Compound; Symmetry; Case; Theory; Remark; Result
orthorhombic MnSO4; Cmcm, no. 63; evaluated at temperature T = 300 K; r2SCAN+U; -; "lattice contribution to the thermal conductivity parallel to a 5.0 W m-1 K-1; lattice thermal conductivity along the b axis 3.1 W m-1 K-1; κph ∥ c 3.6 W m-1 K-1"
orthorhombic Sr2TmNbO6; Imm2, no. 44; Sr 3d5/2 XPS peak; HSE06; -; EB referred to the valence-band maximum (VBM) 130.75 eV
monoclinic Ca2C2At; C2/c, no. 15; -; r2SCAN; -; "Im ε_inter at ħω = 3 eV 1.6; Im ε_inter at ħω = 5 eV 3.6"
Mg2FeSbO6; R3; at 600 K; r2SCAN+U; -; "third-order force as a percentage of the second-order force for classical thermal displacements 20; 4ph percentage of the scattering rate of heat-carrying modes 7; off-diagonal contribution to lattice thermal conductivity in percent 10"
orthorhombic SrMgSn6; Amm2, no. 38; -; r2SCAN; -; average volume per atom 29 Å^3/atom
monoclinic LaNi2Sb2; C2/m, no. 12; -; r2SCAN; -; "volume-specific absorption cross-section σ_abs/V of a small sphere in H₂O (400–700 nm) 18 μm²/μm³; volume-specific absorption cross-section σ_abs/V of a small sphere in H₂O (700–1350 nm) 6.1 μm²/μm³"
orthorhombic SrNi5Si2; Immm, no. 71; -; r2SCAN; -; "rigidity modulus 64.5 GPa; Young's modulus 163 GPa; Poisson's ratio σ 0.26; ρ 6.49 g cm⁻³; bulk modulus 112 GPa; universal elastic anisotropy index 0.48"
Ca4PtAg3; P4/mmm; -; r2SCAN; -; density of states at the Fermi level with spin-orbit coupling 0.63 per eV per atom
rhombohedral Cs5PtSb2; R-3m, no. 166; -; r2SCAN+rVV10; -; calculated Eg (with SOC) 0.00 eV
orthorhombic HfGe; Cmcm, no. 63; gap: HSE06, wavelength: 450, period: 100, width: 30, height: 150; r2SCAN, with independent particles; -; "film refractive index at 450 nm 2.91; optical constant k of the film at 450 nm 2.59"
monoclinic Pb3Cr2(PO4)4; P21/c, no. 14; -; r2SCAN+U; -; "largest sphere-integrated spin magnetisation 2.43 μB; mean spin splitting ⟨ΔEs⟩ of the filled bands (topmost 1 eV) 0.013 eV; average spin splitting within 1 eV above the conduction band minimum 0.019 eV; E(best non-AM order) − E(best AM order) 0.0 meV per magnetic atom"
tetragonal Cu2WTe4; P-42m, no. 111; -; r2SCAN+rVV10; -; average volume per atom 28 Å^3/atom
rhombohedral Li16Ta2ON8; R-3, no. 148; electron carriers; r2SCAN with spin–orbit coupling; -; "thermoelectric power at 300 K and a carrier density of 1e+18 cm⁻³ -567 μV/K; thermoelectric power at 300 K and a carrier density of 1e+19 cm⁻³ -369 μV/K; thermoelectric power at 300 K and a carrier density of 1e+20 cm⁻³ -182 μV/K; thermoelectric power at 300 K and a carrier density of 1e+21 cm⁻³ -52 μV/K"
tetragonal La2Y4Li5Cu; I4/mmm, no. 139; -; vdW-DF2; doubtful: it includes the strain energy of another functional's geometry; enthalpy of formation 0.0 eV atom⁻¹
tetragonal BaCeAu4Ge4; P4mm, no. 99; -; PBEsol+DMFT at 600 K with a fixed double counting and no 4f levels on trivalent Ce; -; smaller of the magnetic-ion shares of the valence and conduction band edge states in DMFT, taken as 0 when no gap exists or a wide band sets it 0.00 %
tetragonal NiPd5; P4/mmm, no. 123; -; r2SCAN; -; "mean net atomic charge of Ni from Bader analysis 0.35 e; mean net atomic charge of Pd from Bader analysis -0.07 e"